{"compound": "Bi3Se4(0001)/CrB(021) interface", "method": "r2SCAN+rVV10", "work per unit area to separate the interface into two free surfaces [J/m2]": 3.09, "shortest nearest-neighbour distance across the interface [Å]": 2.33, "contact potential [eV]": -0.110}
{"compound": "AcMn3Cr4O12", "space_group": "Im-3", "method": "r2SCAN+U", "average net Bader charge per Mn atom [e]": 1.81, "average net Bader charge per Cr atom [e]": 1.88, "average net Bader charge per Ac atom [e]": 2.26, "average net Bader charge per O atom [e]": -1.27}
{"compound": "Y3Rh7As4", "space_group": "C2/m", "method": "DFT-r2SCAN", "unscreened plasma energy of the conduction electrons [eV]": 2.62, "minimum principal-axis bare plasma energy ħω_p,min [eV]": 2.18, "lowest-energy plasmon [eV]": 17.02, "solar absorptance α_s (opaque) [%]": 46, "VLT (10 nm film) [%]": 24, "width of the hyperbolic region [eV]": 0.00}
{"compound": "La5As4Te", "space_group": "Immm", "method": "r2SCAN+rVV10", "theoretical density [g cm⁻³]": 6.16, "energy relative to competing phases [meV per atom]": 10, "cohesive energy E_c [eV per atom]": 5.45, "electronic density of states at the Fermi level N(E_F) [per eV per atom]": 0.23}
{"compound": "MgZr2Ag", "space_group": "P4mm", "method": "DFT-r2SCAN", "Zr 4d partial density of states at the Fermi level per eV per Zr atom": 0.71, "Ag 4d partial density of states at the Fermi level per eV per Ag atom": 0.033}
{"compound": "Ti6O", "space_group": "P-31c", "system": "(0001)-oriented surface, terminated by a half layer of O over 3 Ti", "method": "DFT-r2SCAN", "surface energy [J/m2]": 2.13}
{"compound": "Mg2Ag2Ga", "space_group": "C2/m", "method": "DFT-r2SCAN", "remark": "metallic, and in good metals electrons carry most of the heat", "ratio of bulk to shear moduli (K/G)": 2.22, "longitudinal wave velocity [km/s]": 4.29, "transverse sound velocity [km/s]": 2.28, "mean acoustic wave velocity [km/s]": 2.54, "Debye temp. [K]": 288, "κ_min [W/m·K]": 0.71}
{"compound": "Mn6C2N", "space_group": "P-31m", "method": "DFT-r2SCAN", "unscreened plasma energy of the conduction electrons [eV]": 3.22, "minimum principal-axis bare plasma energy ħω_p,min [eV]": 3.16, "lowest-energy plasmon [eV]": 12.97, "solar absorptance α_s (opaque) [%]": 46, "VLT (10 nm film) [%]": 24, "width of the hyperbolic region [eV]": 0.00}
{"compound": "Y2MgIr2", "space_group": "C2/c", "system": "193Ir Mössbauer spectrum", "method": "DFT-r2SCAN", "isomer shift at Ir nuclei with respect to a metallic Ir absorber [mm/s]": 1.80}
{"compound": "TiCo2ZnGe2", "space_group": "P-3m1", "method": "DFT-PBEsol", "c33 [GPa]": 199.9, "c44 [GPa]": 68.65, "Drude plasma energy ħω_p averaged over directions [eV]": 3.377, "ab-plane unscreened plasma frequency [eV]": 3.214, "Drude plasma frequency for light polarized along c [eV]": 3.682, "directionally averaged resistivity–mean free path product [10⁻¹⁶ Ω m²]": 14.15}
{"compound": "TaTiV2N4", "space_group": "Pmm2", "method": "DFT-HSE06", "mean atomic volume [Å³/atom]": 9.3}
{"compound": "InSbSe4", "space_group": "P2/m", "system": "600 K", "method": "r2SCAN+rVV10", "κ-weighted median phonon group velocity for transport along the most conductive direction [km/s]": 1.9, "median phonon scattering time for heat-carrying modes in the direction of best heat conduction [ps]": 4.2}
{"compound": "Na3Co2SbO6", "space_group": "C2/m", "method": "r2SCAN+U+rVV10", "theoretical density [g cm⁻³]": 5.11, "energy relative to competing phases [meV per atom]": -51}
{"compound": "TaMn2", "space_group": "Fd-3m", "method": "DFT-r2SCAN", "Ta-site V_zz [×10²¹ V/m²]": 1.77, "EFG asymmetry (Ta)": 0.00, "size of the Ta NMR quadrupolar coupling C_Q [MHz]": 135, "highest NQR transition frequency for Ta [MHz]": 29.0, "Mn-site V_zz [×10²¹ V/m²]": -1.52, "EFG asymmetry (Mn)": 0.36}
{"compound": "amorphous C76Si14O10 at 2.637 g/cm³", "method": "r2SCAN+rVV10", "remark": "a learned potential made the glass", "Young's modulus [GPa]": 281.180, "mean coordination number": 3.215, "avg. bond length [Å]": 1.570, "energy of formation from the elements [eV per atom]": 0.019, "pressure (−Tr(σ)/3) [GPa]": 2.473}
{"compound": "Ba4Bi3O10", "space_group": "I4/mmm", "system": "(103) surface, ending in BiO over O and O", "method": "DFT-r2SCAN", "work function [eV]": 4.16}
{"compound": "Hf2Si–β-Ga2O3(001) interface", "method": "r2SCAN with HSE06 band edges", "remark": "this method failed its lab check", "Schottky barrier height for electrons [eV]": -0.12, "Schottky barrier height for holes [eV]": 4.31}
{"compound": "Pt4Cu3Sb", "space_group": "I4/mmm", "method": "DFT-r2SCAN", "volume-normalised absorption cross-section of a small spherical particle in water over 400–700 nm [μm²/μm³]": 16, "volume-normalised absorption cross-section of a small spherical particle in water over 700–1350 nm [μm²/μm³]": 5.4}
{"compound": "costibite CoSbS", "space_group": "Pmn21", "method": "DFT-r2SCAN", "volume-normalised absorption cross-section of a small spherical particle in water over 400–700 nm [μm²/μm³]": 8.3, "volume-normalised absorption cross-section of a small spherical particle in water over 700–1350 nm [μm²/μm³]": 1.4}
{"compound": "Sc6SiS4", "space_group": "Cmcm", "method": "DFT-r2SCAN", "number of electrons in occupied 3d states per Sc atom": 2.0, "centre of gravity of the occupied Sc 3d states with respect to the Fermi energy [eV]": -2.84, "number of electrons in occupied 3p states per Si atom": 3.4, "centre of gravity of the occupied Si 3p states with respect to the Fermi energy [eV]": -2.41, "number of electrons in occupied 3p states per S atom": 4.7, "centre of gravity of the occupied S 3p states with respect to the Fermi energy [eV]": -5.56}
{"compound": "Cu(110)/AlSb(110) interface", "method": "r2SCAN+rVV10", "remark": "this method failed a lab check: work of separation", "work per unit area to separate the interface into two free surfaces [J/m2]": 2.20}
{"compound": "Rb3Ac3PaSe8", "space_group": "R-3m", "method": "r2SCAN+rVV10", "mean atomic volume [Å³/atom]": 37.3}
{"compound": "ordered Mg0.25Cd0.5Zn0.25Se", "space_group": "I-4", "system": "vacancy on the magnesium sublattice", "method": "DFT-HSE06", "remark": "further charges may be stable", "ε(2+/0) − E_v [eV]": 0.59, "E_c − ε(2+/0) [eV]": 1.63, "ε(0/2-) − E_v [eV]": 1.00, "E_c − ε(0/2-) [eV]": 1.23}
{"compound": "CsBeAs", "space_group": "P-6m2", "method": "DFT-PBEsol", "remark": "doubtful", "low-frequency dielectric constant": 11.2}